Calculated properties

Calculations on Cs3PaS8 in #121 with r²SCAN+rVV10 yield a unit cell volume of 759.6 Å³, a number of formula units Z of 2 and a volume per atom of 31.65 Å³.
With DFT-r2SCAN, we obtain for Ba2SrPt in #52 a unit cell volume of 776.8 Å³ and a number of atoms in the cell of 16.
Calculations on RuPt4 in #71 with PET-OMat-S (machine-learned potential) yield a unit cell volume (Z = 2) of 152.1 Å³.
Calculations on Y3AuZn2AlGa2 in Amm2 with BEEF-vdW yield a unit cell volume (Z = 2) of 371.4 Å³.